Computed values

Task: estimate the r²SCAN result for Pd<sub>6</sub>AuZn in #123.
Answer: ħω_p 5.82 eV, Fermi-surface rms average of v<sub>F</sub> 4.27 ×10⁵ m/s, ρ·λ 7.74 ×10⁻¹⁶ Ω m², min. plasma freq. 5.75 eV, largest principal plasma frequency 5.86 eV and ρλ along the most favorable axis 7.68 ×10⁻¹⁶ Ω m²

Q: What does r²SCAN give for CaBiAlO<sub>4</sub> in #63?
A: The hull distance is 104 meV/atom, the cohesive energy per atom is 5.26 eV atom⁻¹, the density ρ is 5.69 g/cm^3 and the formation energy with SOC is -2.432 eV atom⁻¹.